Calculated properties

According to r2SCAN meta-GGA, Al₂Au₃PdZr₂ in P3m1, #156 has an interband imaginary permittivity ε″ at 3 eV of 18 and an interband imaginary permittivity ε″ at 5 eV of 12.

At the r2SCAN meta-GGA level, PdCdRbF₆ in Imma, #74 shows a m_e* of 2.40 m0.

According to r2SCAN with HSE06's shift, amorphous Al39B22Ca20Si19 oxide (remark: a learned potential made the glass) has a computed optical gap E_opt from Tauc extrapolation of 6.527 eV and a RI at 633 nm of 1.610.

At the r2SCAN meta-GGA level, ordered Hf₀.₅Zr₀.₅Nb₂ in F4̄3m, #216 shows a modulus of rigidity of 26.7 GPa, an E of 75.4 GPa, a Poisson's coefficient ν of 0.41, a density ρ of 8.89 g/cm^3, a bulk modulus of 146 GPa and an elastic anisotropy (universal index) of 0.00.

According to MACE-MPA-0 (machine-learned potential), BaB₂PbO₆ in R3̄, #148 has a second-order elastic constant C44 of 26.55 GPa, a ν_VRH of 0.335, a polycrystalline longitudinal elastic wave velocity v_l of 4.809 km s⁻¹, a transverse elastic wave velocity in the polycrystal of 2.394 km s⁻¹ and a Θ_D (elastic) of 329.8 K.

According to r2SCAN meta-GGA, Cu₃Nd₃Sb₄ in I4̄3d, #220 has a bulk modulus of 79 GPa.

According to r2SCAN+rVV10, Rb₂TeBr₄F₂ in C2/m, #12 has a V_zz(Br) of 35.2 ×10²¹ V/m², a bromine electric field gradient (EFG) asymmetry parameter of 0.14, a Br quadrupolar coupling constant C_Q (absolute value) of 263 MHz, a highest pure quadrupole resonance frequency of bromine of 132 MHz, a V_zz(F) of 10.8 ×10²¹ V/m² and a fluorine electric field gradient (EFG) asymmetry parameter of 0.10.

According to r2SCAN meta-GGA, IrMgY₂ in P4/mmm, #123 has an E_f of -0.52 eV per atom.

At the r2SCAN meta-GGA level, VCrB2 in Amm2 shows a Re(ε) at 633 nm of -0.21 and an imaginary dielectric function ε_2(633 nm) of 21.

According to GW (G₀W₀@r2SCAN), C2F6 in C2/m has a computed E_g of 14.23 eV.

According to r2SCAN with HSE06's shift, a-Se₇₃As₁₇Ge₁₀ (remark: a learned potential made the glass; this method failed a lab check: Tauc gap, between like materials) has a computed optical gap E_opt from Tauc extrapolation of 1.663 eV.

According to SevenNet-l3i5 (machine-learned potential), Sn₂GeC₉ in P3m1, #156 has a volume per atom of 10.1 A^3/atom.